DFT results

* CdTlSb (P6₃/mmc, no. 194): r2SCAN+rVV10 net magnetic moment μ 0.0 μB/atom
* La₃Au₂Sb₃ (P6̄m2, no. 187): r2SCAN+rVV10 formation energy -1.2 eV atom⁻¹